First-principles data

Within optPBE-vdW, TaCoNiAl5 (Pmm2) (in the TaNbNiAl5 lattice) is found to have an electronic density of states near the Fermi level (within about 0.2 eV) of 0.513 states/eV per atom.